DFT results

HSE06 with spin–orbit coupling predicts that holes in the valence band of tetragonal La5GaTe8 (lanthanum gallium telluride) in I-4 has a Seebeck coefficient at 900 K (doping 1e+18 per cm³) of 681 μV/K, a Seebeck coefficient at 900 K (doping 1e+19 per cm³) of 484 μV/K, a Seebeck coefficient at 900 K (doping 1e+20 per cm³) of 287 μV/K and a Seebeck coefficient at 900 K (doping 1e+21 per cm³) of 95 μV/K.

DFT-r2SCAN gives tetragonal Ta-Co-Al compound TaCoAl2 in P4/mmm a bulk modulus of 170 GPa.

DFT-r2SCAN predicts that a (001) slab of tetragonal BaZrN2 (barium zirconium nitride) in P4/nmm has a surface ionization energy of 2.2 eV.

DFT-r2SCAN gives orthorhombic Sr-Ca-Au-Ga compound SrCaAuGa in Amm2 an absorption of a small sphere in water (400 to 700 nm) of 39 μm²/μm³ and an absorption of a small sphere in water (700 to 1350 nm) of 6.8 μm²/μm³.

r2SCAN+rVV10 predicts that C7H10N2O2 in P-1 has an energy above hull of 139 meV/atom, a cohesive energy of 4.72 eV/atom and a density of 1.47 g/cm³.

DFT-r2SCAN gives tetragonal Ni-Ag-Al compound Ni2AgAl3 in P4/mmm a mean Bader charge (Ni) of -2.04 e, a mean Bader charge (Ag) of -0.84 e and a mean Bader charge (Al) of 1.64 e.

DFT-r2SCAN gives Mn2Co2Ni2InAl in P-4m2 a wavelength (dip in reflectance) of 460 nm and a reflectance (dip in reflectance) of 39 %.

r2SCAN with HSE06 band edges predicts that a vanadium substitutional on copper in monoclinic Al2Cu2TeS3 in C2 (under the most favorable growth conditions for the defect) has a formation energy with Fermi level in mid gap of 1.30 eV.

r2SCAN+rVV10 gives ThGe(100) grown on ferroelectric orthorhombic HfO2(100) a shortest distance across of 2.20 Å and an interface dipole of -0.33 eV.

r2SCAN+rVV10 with HSE06 band edges predicts that antisite antimony on the aluminum sublattice (Sb_{Al}) in monoclinic InAl2Sb3 (indium aluminum antimonide) in Cc (Wyckoff 4a (0.0, 0.42, 1.0), at the chemical potential limit that most favors the defect) has a formation energy with Fermi level in mid gap of 1.69 eV.

r2SCAN+rVV10 gives Cs2CaZn2S4 in C2/m a distance to the next valence band of 0.02 eV.

DFT-r2SCAN predicts that tetragonal Pd-Cu-Ag compound Pd2CuAg in P4/mmm has an energy of formation of 0.0 eV per atom.

DFT-r2SCAN predicts that tetragonal Ba-Pt-Ag-Zn compound Ba2Pt3AgZn4 in P-4m2 has a permittivity at 633 nm (ε1) of -7.1 and a permittivity at 633 nm (ε2) of 14.

DFT-HSE06 gives trigonal CdTcCl6 (cadmium technetium chloride) in P-31m a calculated least direct gap of 2.99 eV.

r2SCAN+U gives monoclinic CuPd3F9 (copper palladium fluoride) in Cc a volume of 15 Å³ per atom.

DFT-r2SCAN gives tetragonal Ti-Fe-Zn compound Ti8FeZn3 in P4/mmm a states at the Fermi level per eV per atom of its element (Ti 3d) of 0.84, a states at the Fermi level per eV per atom of its element (Fe 3d) of 0.37 and a states at the Fermi level per eV per atom of its element (Zn 3d) of 0.017.